At the r2SCAN level, orthorhombic MoAg₂ (Cmcm) shows a D(E) averaged from about 0.2 eV below to about 0.2 eV above EF of 0.846 states/eV per atom.
At the LDA level, tetragonal Ti₂CuZn (I4/mmm) shows a D(E) averaged from about 0.2 eV below to about 0.2 eV above EF of 1.190 states/eV per atom and a mean carrier speed at the Fermi energy of 3.436 10⁵ m/s.
According to LDA, rhombohedral Sc₃O (R-3c) has a D(E) averaged from about 0.2 eV below to about 0.2 eV above EF of 1.147 states/eV per atom.
At the HSE06 level, trigonal Cu₇Ag₂ (P-31m) (strained +3% in shear between [0001] and [1-100]) (remark: doubtful) shows a D(E) averaged from about 0.2 eV below to about 0.2 eV above EF of 0.199 states/eV per atom.
According to r2SCAN, monoclinic Ge₂TeSe₆ (C2/m) has a D(E) averaged from about 0.2 eV below to about 0.2 eV above EF of 0.147 states/eV per atom.
According to v2-sregTM, tetragonal Mo₂Ag₂Cu (I4mm) has a D(E) averaged from about 0.2 eV below to about 0.2 eV above EF of 0.689 states/eV per atom.
According to r2SCAN, orthorhombic CaAu₂ (Imma) has a D(E) averaged from about 0.2 eV below to about 0.2 eV above EF of 0.295 states/eV per atom, a ħω_p (directional average) of 5.349 eV and an orientationally averaged ρλ figure of merit of 15.69 10⁻¹⁶ Ω m².
At the PBEsol level, the (110) surface plane of cubic RuPtZnAl (F-43m) (t_film = 17.0 Å) (remark: doubtful) shows a D(E) averaged from about 0.2 eV below to about 0.2 eV above EF of 0.514 states/eV per atom.
At the AM05 level, beta1-Cu₃Al (uniaxial strain ε = +1.5% along [111]) shows a D(E) averaged from about 0.2 eV below to about 0.2 eV above EF of 0.266 states/eV per atom, a mean carrier speed at the Fermi energy of 11.74 10⁵ m/s, an energy relative to the unstrained structure of 2.120 meV atom⁻¹ and a uniaxial stress (tension positive) of 4.033 GPa.
According to vdW-DF2, tetragonal Mo₂RuRh₃Si₂ (I4mm) (uniaxial strain ε = -2.4% along [110]) has a D(E) averaged from about 0.2 eV below to about 0.2 eV above EF of 0.455 states/eV per atom.
According to vdW-DF2, RbGeO (I4/mmm) (at 1 GPa) has a D(E) averaged from about 0.2 eV below to about 0.2 eV above EF of 0.191 states/eV per atom.
At the rev-vdW-DF2 level, a two-dimensional (2D) nanosheet of monoclinic MoReS₂Se₂ (Pm) (2-layer-thick film) shows a D(E) averaged from about 0.2 eV below to about 0.2 eV above EF of 0.478 states/eV per atom.
At the r2SCAN level, tetragonal Sc₃Ru₂Tl (P4/mmm) (constrained to the Sc₃Ru₂Al lattice) shows a D(E) averaged from about 0.2 eV below to about 0.2 eV above EF of 0.390 states/eV per atom.
According to LDA, orthorhombic Mo₂NiPt (Pmm2) (at 2 GPa) has a D(E) averaged from about 0.2 eV below to about 0.2 eV above EF of 0.802 states/eV per atom and a mean carrier speed at the Fermi energy of 3.364 10⁵ m/s.
According to r2SCAN+SOC, orthorhombic platinum digermanide (PtGe₂) (Pnnm) (+1% (001) biaxial strain) has a D(E) averaged from about 0.2 eV below to about 0.2 eV above EF of 0.353 states/eV per atom.
According to r2SCAN+D3(BJ), tetragonal tetrapalladium sulfide (Pd₄S) (P-42₁c) (uniaxial [110] strain of +2%, laterally clamped) has a D(E) averaged from about 0.2 eV below to about 0.2 eV above EF of 0.504 states/eV per atom, an energy relative to the unstrained structure of 4.028 meV atom⁻¹ and a uniaxial stress (tension positive) of 4.322 GPa.